Simulation summary

According to DFT (PBE), LiAgMgS2 (Pbcn) has a unit cell volume (Z = 4) of 437.8 Å³ and a volume per atom of 21.89 Å³.

At the r²SCAN+U level, Mn2O3(OH) (Pm) shows a unit cell volume of 62.79 Å³ and a number of atoms in the cell of 7.

At the DFT (PBEsol) level, Ba2PdGe3 (Fmmm) shows a unit cell volume of 1260 Å³ and a number of atoms in the cell of 48.

According to r²SCAN+rVV10, GaAlSi2As2 (Pmn21) has a unit cell volume of 521.5 Å³ and a number of formula units Z of 4.